Computed values

Crystal & Space group & Theory & Result & lab value \\
\hline
TaNbMn2 & P4/mmm & PBEsol + SOC & ρ_a(300 K) 5.8 uOhm cm; electrical resistivity along the c axis at 300 K 5.9 uOhm cm & - \\
Hf3S3Se2Te & P3m1, no. 156 & rev-vdW-DF2 & density of states within about 0.2 eV of the Fermi energy 0.195 states/eV per atom & - \\
Pd3S8 & R-3, no. 148 & r²SCAN & r.m.s. band velocity at the Fermi level 0.51 ×10⁶ m/s; ω_log 18 meV; coupling-weighted RMS phonon energy 26 meV; EPC constant λ × second moment of the phonon energy ⟨ω²⟩ 300 meV²; median phonon energy weighted by α²F(ω)/ω 20 meV; high-energy cut-off of the phonon spectrum 65 meV & - \\
ZrSbSe4 & C2/m, no. 12 & r²SCAN+rVV10 & Zr 4d orbital occupancy per atom 2.6; Sb 5s orbital occupancy per atom 1.7; barycentre of the filled part of the Sb 5s band referenced to the Fermi energy -9.23 eV; Sb 5p orbital occupancy per atom 2.5; Se 4p orbital occupancy per atom 4.5; barycentre of the filled part of the Se 4p band referenced to the Fermi energy -2.51 eV & - \\
CaTaWO6 & P4_2nm, no. 102 & r²SCAN+U & valence band effective density of states N_v at 300 K 9.6e+20 cm^-3; valence-band separation E_v1 − E_v2 within the VBM spin channel 0.00 eV; energy separation between the spin-up and spin-down valence-band maxima 1.33 eV & - \\
NiO2 (nickel dioxide) & P6_3/mmc, no. 194 & r²SCAN+U+rVV10 & energy above the ground-state hull 174 meV per atom; volumetric mass density 4.72 g/cm3 & - \\
NiSeO4 (nickel selenate) & Pmn2_1, no. 31 & r²SCAN+U & T_N 32 K; T_MFA 51 K; Curie–Weiss temperature -70 K; energy span of the magnon dispersion 16 meV; highest magnon speed 8.2 km s⁻¹ & NiSeO4 (phase not stated): Néel temperature 27 K \\
Ce2AuP2O & P-1, no. 2 & r²SCAN & calculated VBM–CBM gap 0.08 eV & - \\
K2NiF4-type Sr2HfO4 & - & HSE & calculated minimum vertical gap between the valence and conduction bands 5.44 eV; calculated band gap with SOC 5.26 eV; calculated minimum vertical band gap in the presence of SOC 5.38 eV & - \\
rock salt tin arsenide & - & r²SCAN & shear elastic modulus 42.8 GPa; Young's modulus 107 GPa; Poisson's ratio 0.25; volumetric mass density 6.77 g/cm3; bulk modulus 72.3 GPa; universal anisotropy 0.58 & - \\
Cu3Ti3NbO12 & R-3, no. 148 & r²SCAN & average volume of copper atoms by Bader partitioning 8.9 Å³; average volume of titanium atoms by Bader partitioning 6.9 Å³; average volume of niobium atoms by Bader partitioning 8.9 Å³; average volume of oxygen atoms by Bader partitioning 11.9 Å³ & - \\
KCu(CO3)F & Pmc2_1, no. 26 & r²SCAN & upper bound on the polarization switching barrier 95.3 meV per atom; polar well depth ΔE per atom (upper bound) 76.5 meV per atom; nonpolar reference energy per atom above the polar state 76.5 meV per atom & - \\
Hg2SnGeAs2P2 & C2, no. 5 & r²SCAN & mean separation ⟨d⟩ between phosphorus and its 4 closest neighbors 2.509 Å; mean separation ⟨d⟩ between arsenic and its 4 closest neighbors 2.590 Å & - \\
ErPaV2O8 & I-4, no. 82 & r²SCAN & net magnetic moment excluding 4f moments 2 μB per formula unit; non-4f contribution to the magnetisation 0.17 T & - \\
Rb2SnZn2Te4 & C2/m, no. 12 & DFT-LDA & E_f -0.61 eV atom⁻¹ & - \\
CaAu2SiS4 & I222 & TASK & hole eff. mass (directional harmonic avg.) 0.665 m_e & - \\